First-principles data

| Crystal | Symmetry | Theory | Result |
|---|---|---|---|
| Li2ScSbO | P4/mmm | DFT-r2SCAN | main component Vzz of the EFG tensor at Li -0.21 ×10²¹ V/m²; electric field gradient asymmetry η at the lithium nucleus 0.20; magnitude of the Li quadrupole coupling constant 0.203 MHz; max. NQR freq. (Li) 0.102 MHz; main component Vzz of the EFG tensor at Sc -7.42 ×10²¹ V/m²; electric field gradient asymmetry η at the scandium nucleus 0.00 |
| ScTi2Co2 | I4/mmm | DFT-r2SCAN | main component Vzz of the EFG tensor at Sc 2.04 ×10²¹ V/m²; electric field gradient asymmetry η at the scandium nucleus 0.00; magnitude of the Sc quadrupole coupling constant 10.8 MHz; max. NQR freq. (Sc) 2.32 MHz; main component Vzz of the EFG tensor at Ti 3.43 ×10²¹ V/m²; electric field gradient asymmetry η at the titanium nucleus 0.00 |
| Ca4GaBi | C2/c | DFT-r2SCAN | main component Vzz of the EFG tensor at Ga 10.1 ×10²¹ V/m²; electric field gradient asymmetry η at the gallium nucleus 0.29; magnitude of the Ga quadrupole coupling constant 41.9 MHz; max. NQR freq. (Ga) 21.3 MHz; main component Vzz of the EFG tensor at Bi 17.5 ×10²¹ V/m²; electric field gradient asymmetry η at the bismuth nucleus 0.50 |
| BaSnO3 | R-3 | DFT-r2SCAN | main component Vzz of the EFG tensor at Ba 2.06 ×10²¹ V/m²; electric field gradient asymmetry η at the barium nucleus 0.00; magnitude of the Ba quadrupole coupling constant 11.7 MHz; max. NQR freq. (Ba) 5.87 MHz; main component Vzz of the EFG tensor at Sn 0.58 ×10²¹ V/m²; electric field gradient asymmetry η at the tin nucleus 0.00 |
| AcNa2O6Os | P21/c | DFT-r2SCAN | main component Vzz of the EFG tensor at Na -0.92 ×10²¹ V/m²; electric field gradient asymmetry η at the sodium nucleus 0.38; magnitude of the Na quadrupole coupling constant 2.32 MHz; max. NQR freq. (Na) 1.19 MHz; main component Vzz of the EFG tensor at Ac -35.3 ×10²¹ V/m²; electric field gradient asymmetry η at the actinium nucleus 0.61 |
| KO7P2Y | Cmcm | DFT-r2SCAN | main component Vzz of the EFG tensor at K 1.14 ×10²¹ V/m²; electric field gradient asymmetry η at the potassium nucleus 0.33; magnitude of the K quadrupole coupling constant 1.66 MHz; max. NQR freq. (K) 0.848 MHz; main component Vzz of the EFG tensor at Y 3.28 ×10²¹ V/m²; electric field gradient asymmetry η at the yttrium nucleus 0.66 |
| ordered Zr0.5Ti0.5Cr2 | P-3m1 | DFT-r2SCAN | main component Vzz of the EFG tensor at Zr 0.64 ×10²¹ V/m²; electric field gradient asymmetry η at the zirconium nucleus 0.58; magnitude of the Zr quadrupole coupling constant 2.73 MHz; max. NQR freq. (Zr) 0.775 MHz; main component Vzz of the EFG tensor at Ti 0.25 ×10²¹ V/m²; electric field gradient asymmetry η at the titanium nucleus 0.41 |
| Br6KRhTl2 | P21/c | r2SCAN+rVV10 | main component Vzz of the EFG tensor at K 1.13 ×10²¹ V/m²; electric field gradient asymmetry η at the potassium nucleus 0.28; magnitude of the K quadrupole coupling constant 1.65 MHz; max. NQR freq. (K) 0.836 MHz; main component Vzz of the EFG tensor at Tl -3.56 ×10²¹ V/m²; electric field gradient asymmetry η at the thallium nucleus 0.72 |
| I6OSr4 | P63mc | r2SCAN+rVV10 | main component Vzz of the EFG tensor at O 0.39 ×10²¹ V/m²; electric field gradient asymmetry η at the oxygen nucleus 0.00; magnitude of the O quadrupole coupling constant 0.243 MHz; max. NQR freq. (O) 0.073 MHz |
| NaScCr2O8·2H2O | C2/c | DFT-r2SCAN | main component Vzz of the EFG tensor at Na -0.17 ×10²¹ V/m²; electric field gradient asymmetry η at the sodium nucleus 0.74; magnitude of the Na quadrupole coupling constant 0.427 MHz; max. NQR freq. (Na) 0.232 MHz; main component Vzz of the EFG tensor at Sc 0.53 ×10²¹ V/m²; electric field gradient asymmetry η at the scandium nucleus 0.56 |
| RuZn5 | Immm | DFT-r2SCAN | main component Vzz of the EFG tensor at Ru -2.47 ×10²¹ V/m²; electric field gradient asymmetry η at the ruthenium nucleus 0.55; magnitude of the Ru quadrupole coupling constant 27.5 MHz; max. NQR freq. (Ru) 7.83 MHz |
| HfSb5Sc4 | Immm | r2SCAN+rVV10 | main component Vzz of the EFG tensor at Hf -4.20 ×10²¹ V/m²; electric field gradient asymmetry η at the hafnium nucleus 0.55; magnitude of the Hf quadrupole coupling constant 342 MHz; max. NQR freq. (Hf) 71.0 MHz |